Calculated properties

Crystal & Symmetry & System & Theory & Result \\
\hline
ordered Hf0.5Zr0.5SeTe & Cm & +3% biaxial strain in the (100) plane, other dimensions held & rVV10 & energy relative to the unstrained cell 15.09 meV/atom; mean in-plane stress, positive in tension 2.727 GPa \\
La4Ti3O12 & R-3 & +0.8% biaxial strain in the (0001) plane & PET-OMat-S (machine-learned potential) & energy relative to the unstrained cell 1.606 meV/atom; mean in-plane stress, positive in tension 2.534 GPa \\
YAlO3 & R-3c & +2.4% biaxial strain in the (0001) plane & DFT-PBEsol & energy relative to the unstrained cell 16.75 meV/atom; mean in-plane stress, positive in tension 11.08 GPa \\
ordered Hg0.8Zn0.2Se0.8Te0.2 & Imm2 & -1% biaxial strain in the (001) plane & Stillinger-Weber (force field) & energy relative to the unstrained cell 1.094 meV/atom; mean in-plane stress, positive in tension -0.625 GPa \\
Co2PtNi3 & P3m1 & -2.4% biaxial strain in the (0001) plane & EAM (force field) & energy relative to the unstrained cell 15.32 meV/atom; mean in-plane stress, positive in tension -9.346 GPa \\
ω-Nb & P6/mmm & +3% uniaxial strain along [1-100] & GFN1-xTB (tight binding) & energy relative to the unstrained cell -0.720 meV/atom; uniaxial stress, positive in tension -0.125 GPa \\
RuGa2 & Fddd & +0.5% biaxial strain in the (001) plane & DFT-r2SCAN & energy relative to the unstrained cell 0.563 meV/atom; mean in-plane stress, positive in tension 1.498 GPa \\
Cs2SrCdCl6 & Fm-3m & +0.8% biaxial strain in the (110) plane & DFT-r2SCAN & energy relative to the unstrained cell 0.587 meV/atom; mean in-plane stress, positive in tension 0.356 GPa \\
SnCl2 & C2/m & +1.2% biaxial strain in the (100) plane & r2SCAN+rVV10 & energy relative to the unstrained cell 0.649 meV/atom; mean in-plane stress, positive in tension 0.328 GPa \\
CdI2-type HfS2 & - & +1.5% biaxial strain in the (0001) plane, other dimensions held & DFT (LDA) & energy relative to the unstrained cell 4.614 meV/atom; mean in-plane stress, positive in tension 2.537 GPa \\
Ti3Co2Ni & C2/c & -2.25% uniaxial strain along [001] & MACE-MPA-0 (machine-learned potential) & energy relative to the unstrained cell 3.825 meV/atom; uniaxial stress, positive in tension -3.994 GPa \\
tetragonal BaO2 & I4/mmm & +3% shear strain between [001] and [110] & MACE-MPA-0 (machine-learned potential) & energy relative to the unstrained cell 1.569 meV/atom; shear stress 0.962 GPa \\
chalcopyrite CuGaSe2 & - & +2.25% biaxial strain in the (110) plane & optB88-vdW & energy relative to the unstrained cell 7.840 meV/atom; mean in-plane stress, positive in tension 2.449 GPa \\
Co3Ni & P-6m2 & +1% biaxial strain in the (0001) plane & MEAM (force field) & energy relative to the unstrained cell 2.486 meV/atom; mean in-plane stress, positive in tension 3.535 GPa \\
K3In2Br5 & I4/mmm & +1.12% shear strain between [110] and [001] & r2SCAN+SOC & energy relative to the unstrained cell 0.050 meV/atom; shear stress 0.039 GPa \\
UAl2 & Fd-3m & +0.8% uniaxial strain along [001] & PET-OMat-S (machine-learned potential) & energy relative to the unstrained cell 0.709 meV/atom; uniaxial stress, positive in tension 1.468 GPa \\
Si3CGe2 & I-4m2 & -3.6% uniaxial strain along [110], other dimensions held & DFT-HSE06 & energy relative to the unstrained cell 13.39 meV/atom; uniaxial stress, positive in tension -7.061 GPa \\
Ga4Al2PSb5 & P3m1 & +1.5% uniaxial strain along [1-100] & DFT-PBEsol & energy relative to the unstrained cell 1.363 meV/atom; uniaxial stress, positive in tension 1.212 GPa \\
MnFe3Ni12 & P4/mmm & -0.5% uniaxial strain along [110] & MEAM (force field) & energy relative to the unstrained cell 0.213 meV/atom; uniaxial stress, positive in tension -1.224 GPa \\
Sb4Se3 & R-3m & +3% biaxial strain in the (0001) plane, other dimensions held & HSE06+D3(BJ) & energy relative to the unstrained cell 18.94 meV/atom; mean in-plane stress, positive in tension 3.682 GPa \\
ordered Sn0.5Si0.125Ge0.375 & Cm & +1% uniaxial strain along [001], other dimensions held & r2SCAN+rVV10 & energy relative to the unstrained cell 0.996 meV/atom; uniaxial stress, positive in tension 1.125 GPa \\
ordered Hg0.8Zn0.2Se0.4Te0.6 & Imm2 & +1.5% shear strain between [001] and [010] & HSEsol & energy relative to the unstrained cell 0.514 meV/atom; shear stress 0.361 GPa \\
Li3NbO4 & I4/mmm & +1.5% biaxial strain in the (110) plane, other dimensions held & r2SCAN+D3(BJ)-ATM & energy relative to the unstrained cell 3.491 meV/atom; mean in-plane stress, positive in tension 4.118 GPa \\
orthorhombic CsPbBr3 & - & +1.2% uniaxial strain along [100] & DFT-PBEsol & energy relative to the unstrained cell 0.184 meV/atom; uniaxial stress, positive in tension 0.130 GPa \\
D019 Fe3Ga & - & +2% uniaxial strain along [0001], other dimensions held & DFT-PBEsol & energy relative to the unstrained cell 3.852 meV/atom; uniaxial stress, positive in tension 6.166 GPa \\
SnMo3S7Te & P3m1 & +3% shear strain between [1-100] and [0001] & rev-vdW-DF2 & energy relative to the unstrained cell 0.327 meV/atom; shear stress 0.245 GPa \\
monoclinic ZrO2 & P2_1/c & -4.5% uniaxial strain along [001], other dimensions held & DFT-r2SCAN & energy relative to the unstrained cell 16.59 meV/atom; uniaxial stress, positive in tension -9.484 GPa \\
Sc4Se3SCl4 & Fmm2 & +2% biaxial strain in the (001) plane & r2SCAN+D3(BJ) & energy relative to the unstrained cell 7.827 meV/atom; mean in-plane stress, positive in tension 2.503 GPa \\
SrHfV2O8 & C2/m & +1.5% uniaxial strain along [001] & PET-OMat-S (machine-learned potential) & energy relative to the unstrained cell 0.787 meV/atom; uniaxial stress, positive in tension 1.035 GPa \\
V5Pd & P4/mmm & -0.8% biaxial strain in the (001) plane & MEAM (force field) & energy relative to the unstrained cell 1.465 meV/atom; mean in-plane stress, positive in tension -2.098 GPa \\
RbSiH2 & C2 & +2% biaxial strain in the (100) plane, other dimensions held & DFT-PBEsol & energy relative to the unstrained cell 1.397 meV/atom; mean in-plane stress, positive in tension 0.464 GPa \\
Ti4GaC3 MAX phase & - & +2% biaxial strain in the (0001) plane & GFN1-xTB (tight binding) & energy relative to the unstrained cell 9.359 meV/atom; mean in-plane stress, positive in tension 5.881 GPa \\